Computed values

We ran DFT (PBEsol) on TiWSi4 (Amm2) and found that its volume of the conventional unit cell (12 atoms) is 165.4 Å³. When orthorhombic K₂LiSb (Cmcm, orthorhombic) is calculated with HSE06 hybrid DFT, the unit cell volume is 571.7 Å³ and the number of atoms in the cell is 16.